Simulation summary

[r2SCAN+rVV10 with HSE06 band edges] Ge(110) [Fd-3m] contacted by Pt(110) [Fm-3m], fit 2 (remark: this method failed a lab check: a barrier's change between two metals on one substrate): electron barrier height = 0.563 eV, hole barrier height = 0.108 eV [expt.: Pt on Ge: Schottky barrier for electrons = 0.57 eV (n-type, ideality factor 1.08, I-V)]
[r2SCAN with HSE06 band edges] Rh on Si(001): electron barrier height = 0.579 eV, hole barrier height = 0.540 eV [expt.: Rh on Si: Schottky barrier for electrons = 0.72 eV (300 K, n-type)]
[r2SCAN+rVV10 with HSE06 band edges] Pt3Sn(111)/SrO(110) (rock salt type): electron barrier height = 2.06 eV
[r2SCAN+rVV10 with HSE06 band edges] CuZn(110)/YF3(111) (β-YF3 type): electron barrier height = 4.23 eV
[r2SCAN+rVV10 with HSE06 band edges] Ca4Al6O13(100) [I-43m] contacted by TiAl3(001) [I4/mmm] (remark: this method failed a lab check: a barrier's change between two metals on one substrate): electron barrier height = 2.48 eV, hole barrier height = 3.11 eV
[r2SCAN with hybrid band edges] a-Y0.6Si0.4O1.7/SiGe heterojunction (remark: a learned potential made the glass; this method failed its lab check): electron barrier height = 2.466 eV, hole barrier height = 3.56 eV
[r2SCAN+rVV10 with HSE06 band edges] TiNb3O6(10-11) [R-3] contacted by Pd(110) [Fm-3m] (remark: this method failed a lab check: a barrier's change between two metals on one substrate): electron barrier height = 0.948 eV, hole barrier height = 0.400 eV
[r2SCAN+rVV10 with HSE06 band edges] P4/mmm NbIr(110) on Pa-3 PtP2(100) (remark: this method failed a lab check: a barrier's change between two metals on one substrate): electron barrier height = 1.00 eV, hole barrier height = 0.76 eV
[r2SCAN+rVV10 with HSE06 band edges] CaO(100) [Fm-3m] contacted by Sc2C(0001) [P-3m1] (remark: this method failed a lab check: a barrier's change between two metals on one substrate): electron barrier height = 0.861 eV, hole barrier height = 4.45 eV
[r2SCAN with HSE06 band edges] Ta2Si/β-Ga2O3(100) stack (remark: this method failed its lab check): electron barrier height = 0.35 eV, hole barrier height = 3.83 eV
[r2SCAN with HSE06 band edges] TaV2/α-Ga2O3(0001) stack (remark: this method failed its lab check): electron barrier height = 0.23 eV, hole barrier height = 4.39 eV
[r2SCAN with HSE06 band edges] TiC/CdZnTe2(001) stack (remark: this method failed a lab check: a barrier's change between two contacts on one III–V crystal; this method failed a lab check: a barrier's change between two nitrides or other such compounds on Si or Ge): electron barrier height = 0.53 eV, hole barrier height = 0.94 eV
[r2SCAN+rVV10 with HSE06 band edges] NdNbO4(010) [C2/c] contacted by Cu(111) [Fm-3m] (remark: this method failed a lab check: a barrier's change between two metals on one substrate; 4f levels left out): electron barrier height = 0.958 eV, hole barrier height = 4.23 eV
[r2SCAN with HSE06 band edges] LaIr2 on Si(111) (remark: this method failed its lab check): electron barrier height = 0.64 eV, hole barrier height = 0.48 eV
[r2SCAN with HSE06 band edges] Ni3Sn4/AlGaN2(0001) stack (remark: this method failed its lab check): electron barrier height = 1.35 eV, hole barrier height = 2.83 eV
[r2SCAN+rVV10 with HSE06 band edges] Ir(111) on HfO2(−111) (baddeleyite structure): electron barrier height = 2.59 eV
[r2SCAN+rVV10 with HSE06 band edges] CdTe(110) [F-43m] contacted by TbHg(110) [Pm-3m] (remark: this method failed a lab check: a barrier's change between two metals on one substrate; 4f levels left out): electron barrier height = 0.08 eV, hole barrier height = 1.22 eV
[r2SCAN with HSE06 band edges] ZrB12 on GaN(10-10) (remark: this method failed its lab check): electron barrier height = 0.55 eV, hole barrier height = 2.61 eV
[r2SCAN+rVV10 with HSE06 band edges] Pm-3m MgAu(110) on R-3m B(10-11) (remark: this method failed a lab check: a barrier's change between two metals on one substrate): electron barrier height = 1.68 eV, hole barrier height = 0.38 eV
[r2SCAN+rVV10 with HSE06 band edges] CrN(100) [Fm-3m] contacted by Pd3Sn(110) [Pm-3m] (remark: this method failed a lab check: a barrier's change between two metals on one substrate): electron barrier height = 0.45 eV, hole barrier height = 1.17 eV
[r2SCAN+rVV10 with HSE06 band edges] YN(100) [Fm-3m] contacted by CuSe2(010) [Pnnm] (remark: this method failed a lab check: a barrier's change between two metals on one substrate): electron barrier height = 0.71 eV, hole barrier height = 0.35 eV
[r2SCAN+rVV10 with HSE06 band edges] ZrO2(001) [P42/nmc] contacted by Nb5B6(010) [Cmmm] (remark: this method failed a lab check: a barrier's change between two metals on one substrate): electron barrier height = 1.33 eV, hole barrier height = 4.36 eV
[r2SCAN+rVV10 with HSE06 band edges] ScAlO3(100) [Pnma] contacted by Ir(111) [Fm-3m] (remark: this method failed a lab check: a barrier's change between two metals on one substrate): electron barrier height = 2.86 eV, hole barrier height = 3.67 eV
[r2SCAN+rVV10 with HSE06 band edges] BaMg2Sb2(10-11) [P-3m1] contacted by MoTe2(001) [P21/m] (remark: this method failed a lab check: a barrier's change between two metals on one substrate): electron barrier height = 1.26 eV, hole barrier height = -0.0911 eV
[r2SCAN+rVV10 with HSE06 band edges] VFeSb(110) [F-43m] contacted by Ti3AlN(110) [Pm-3m] (remark: this method failed a lab check: a barrier's change between two metals on one substrate): electron barrier height = 0.67 eV, hole barrier height = 0.78 eV
[r2SCAN+rVV10 with HSE06 band edges] SiO2(101) [P41212] contacted by Pt(111) [Fm-3m] (remark: this method failed a lab check: a barrier's change between two metals on one substrate): electron barrier height = 3.85 eV, hole barrier height = 3.70 eV [expt.: Pt on SiO2 (amorphous): Schottky barrier for electrons = 4.3 eV (film, 300 K, photoelectric threshold, metal into oxide, internal photoemission)]
[r2SCAN with HSE06 band edges] In/InAlP2(001) stack (remark: this method failed a lab check: a barrier's change between two contacts on one III–V crystal; this method failed a lab check: a barrier's change between two nitrides or other such compounds on Si or Ge): electron barrier height = 1.23 eV, hole barrier height = 0.999 eV
[r2SCAN+rVV10 with HSE06 band edges] monolayer h-BN on Sb(0001): electron barrier height = 3.039 eV, hole barrier height = 2.582 eV
[r2SCAN+rVV10 with HSE06 band edges] AlGaAs2(100) [P-4m2] [zincblende (110)] contacted by Nb(110) [Im-3m] (remark: this method failed a lab check: a barrier's change between two metals on one substrate): electron barrier height = 0.610 eV, hole barrier height = 1.14 eV
[r2SCAN+rVV10 with HSE06 band edges] Ccce AuSn4(010) on F-43m BP(100) (remark: this method failed a lab check: a barrier's change between two metals on one substrate): electron barrier height = 1.37 eV, hole barrier height = 0.577 eV
[r2SCAN+rVV10 with HSE06 band edges] HfZrO4(001) [P-1] [baddeleyite (001)] contacted by Nb3Au(100) [Pm-3n] (remark: this method failed a lab check: a barrier's change between two metals on one substrate): electron barrier height = 0.89 eV, hole barrier height = 4.48 eV
[r2SCAN with HSE06 band edges] RhBi/β-Ga2O3(100) stack (remark: this method failed its lab check): electron barrier height = 0.62 eV, hole barrier height = 3.56 eV